Calculated properties

trigonal CsPbYI<sub>6</sub> (space group P312, no. 149) / r²SCAN+rVV10 / n(I 5p) per atom summed over filled states 5.4 / band center ε_5p − E<sub>VBM</sub> of occupied I states -1.27 eV
monoclinic Na<sub>3</sub>CrPu<sub>2</sub>Se<sub>6</sub> (space group C2/m, no. 12) / DFT-r2SCAN / n(Cr 3d) per atom summed over filled states 4.6 / band center ε_3d − E<sub>VBM</sub> of occupied Cr states -2.65 eV / n(Pu 6d) per atom summed over filled states 2.0 / n(Pu 5f) per atom summed over filled states 5.3 / band center ε_5f − E<sub>VBM</sub> of occupied Pu states -0.87 eV / n(Se 4p) per atom summed over filled states 4.7
K2PbP4O12 (space group I-4) / DFT-r2SCAN / n(K 3p) per atom summed over filled states 6.0 / band center ε_3p − E<sub>VBM</sub> of occupied K states -11.39 eV / n(Pb 6s) per atom summed over filled states 1.9 / band center ε_6s − E<sub>VBM</sub> of occupied Pb states -4.50 eV / n(Pb 6p) per atom summed over filled states 0.8 / band center ε_6p − E<sub>VBM</sub> of occupied Pb states -4.10 eV
monoclinic Rb<sub>2</sub>BiF<sub>6</sub> (space group P2<sub>1</sub>/c, no. 14) / DFT-r2SCAN / n(Rb 4p) per atom summed over filled states 6.0 / band center ε_4p − E<sub>VBM</sub> of occupied Rb states -8.81 eV / n(Bi 6s) per atom summed over filled states 1.5 / band center ε_6s − E<sub>VBM</sub> of occupied Bi states -8.19 eV / n(Bi 6p) per atom summed over filled states 0.9 / band center ε_6p − E<sub>VBM</sub> of occupied Bi states -4.86 eV
trigonal Hg<sub>5</sub>TeS<sub>4</sub> (space group P3m1, no. 156) / r²SCAN+rVV10 / n(S 3p) per atom summed over filled states 5.0 / DOS-weighted average of E − E<sub>F</sub> over occupied S 3p states -3.55 eV
tetragonal VMo<sub>2</sub>Ge (space group P4<sub>2</sub>/mmc, no. 131) / DFT-r2SCAN / n(V 3d) per atom summed over filled states 4.0 / DOS-weighted average of E − E<sub>F</sub> over occupied V 3d states -1.83 eV / n(Mo 4d) per atom summed over filled states 5.3 / DOS-weighted average of E − E<sub>F</sub> over occupied Mo 4d states -2.91 eV / n(Ge 4s) per atom summed over filled states 1.3 / DOS-weighted average of E − E<sub>F</sub> over occupied Ge 4s states -10.13 eV
La3Pt2Au3 (space group Cmcm) / DFT-r2SCAN / n(La 5d) per atom summed over filled states 2.1 / DOS-weighted average of E − E<sub>F</sub> over occupied La 5d states -2.83 eV / n(La 4f) per atom summed over filled states 0.2 / DOS-weighted average of E − E<sub>F</sub> over occupied La 4f states -2.56 eV / n(Pt 5d) per atom summed over filled states 9.0 / DOS-weighted average of E − E<sub>F</sub> over occupied Pt 5d states -3.09 eV
triclinic TaS<sub>4</sub>At (space group P-1, no. 2) / r²SCAN+rVV10 / n(Ta 5d) per atom summed over filled states 3.8 / n(S 3p) per atom summed over filled states 4.2 / DOS-weighted average of E − E<sub>F</sub> over occupied S 3p states -4.39 eV / n(At 6p) per atom summed over filled states 5.0 / DOS-weighted average of E − E<sub>F</sub> over occupied At 6p states -2.27 eV